Simulation summary

Formula, Symmetry, Method, Result
CBrN, Pmmn, r²SCAN+D3(BJ), unit cell volume (Z = 2) 131.0 Å³
In2Li2SiS6, Cc, r2SCAN meta-GGA, conventional cell volume (Z = 4) 983.0 Å³
CuAu-I ordered InGaAs2, P-4m2, MACE-MPA-0 (machine-learned potential), cell volume 107.1 Å³; number of formula units Z 1
HgNa2Br2Cl2, Cmmm, BEEF-vdW, cell volume (Z = 2) 397.5 Å³
CuDyS2, R-3m, r2SCAN meta-GGA, volume of the unit cell (hexagonal axes) 303.7 Å³; number of atoms in the cell 12
PbBrF, Pnma, r2SCAN meta-GGA, cell volume V 283.8 Å³; number of formula units Z 4
HfGeO4, P-421m, MACE-MPA-0 (machine-learned potential), conventional cell volume 133.5 Å³; number of formula units Z 2
InCaTlCl6, P-31c, r²SCAN+rVV10, cell volume (18 atoms) 543.4 Å³
TiVSe3Te, Pm, rev-vdW-DF2, volume of the unit cell 132.0 Å³; number of atoms in the cell 6
TiNbN2, P4/mmm, SevenNet-0 (machine-learned potential), volume of the unit cell (Z = 3) 125.1 Å³; volume per atom 10.42 Å³
SnGaTi4N2, P-6m2, r2SCAN meta-GGA, volume of the conventional unit cell (Z = 1) 108.6 Å³; volume per atom 13.58 Å³
bcc V, -, r2SCAN meta-GGA, unit cell volume 26.62 Å³; number of atoms in the cell 2
RuMgLaSrO6, Pc, r2SCAN meta-GGA, cell volume V 244.4 Å³; number of atoms in the cell 20; volume per atom 12.22 Å³
LuRb3Br5Cl, P1, HSE06 hybrid DFT, volume of the conventional unit cell (10 atoms) 401.8 Å³; volume per atom 40.18 Å³
SrO2, Immm, r2SCAN meta-GGA, cell volume (Z = 8) 364.6 Å³; volume per atom 15.19 Å³
Co2Ni3Ru, P3m1, PET-OMat-S (machine-learned potential), cell volume V (6 atoms) 68.78 Å³
NiCoRu2, R-3m, DFT (PBEsol), "volume of the conventional unit cell (hexagonal axes, 12 atoms) 143.6 Å³"
DyCu2Ge2, I4/mmm, DFT (PBEsol), unit cell volume (10 atoms) 162.3 Å³
KClF6, R-3, r²SCAN+D4, volume of the unit cell (hexagonal axes) 331.1 Å³; number of atoms in the cell 24
Ag5Mg2, C2/c, r2SCAN meta-GGA, unit-cell volume 492.0 Å³; number of atoms in the cell 28
Be4CrV, P-3m1, r2SCAN meta-GGA, unit cell volume (Z = 2) 115.0 Å³
Hg4Au, I4/m, r2SCAN meta-GGA, unit cell volume (10 atoms) 242.9 Å³; volume per atom 24.29 Å³
demicheleite-(I) (BiSI), Pnma, rev-vdW-DF2, unit cell volume (Z = 4) 368.4 Å³
IrBiYO5, P-4m2, r²SCAN+rVV10, volume of the conventional unit cell 839.0 Å³; number of atoms in the cell 64
InIr2Zr, P4/mmm, HSE06 hybrid DFT, conventional cell volume 67.86 Å³; number of formula units Z 1; volume per atom 16.96 Å³
VBeRbSe3, Cmcm, r2SCAN meta-GGA, cell volume 570.0 Å³; number of atoms in the cell 24
Pb3SnSe4, Cmmm, DFT (PBEsol), volume of the conventional unit cell 446.0 Å³; number of atoms in the cell 16
Ru10Mg2Li3Si5, I4/mmm, r2SCAN meta-GGA, unit cell volume 498.0 Å³; number of formula units Z 2; volume per atom 12.45 Å³
Mg2ZnO3, P-3m1, r2SCAN meta-GGA, cell volume (Z = 1) 56.64 Å³
PbHfSe3, Amm2, DFT (PBEsol), unit cell volume 282.2 Å³; number of atoms in the cell 10; volume per atom 28.22 Å³
TlSr3, P4/mmm, HSE12s, cell volume (4 atoms) 182.2 Å³
Cu2Mg3S4, R-3m, r2SCAN meta-GGA, cell volume (hexagonal axes) 443.6 Å³; number of formula units Z 3; volume per atom 16.43 Å³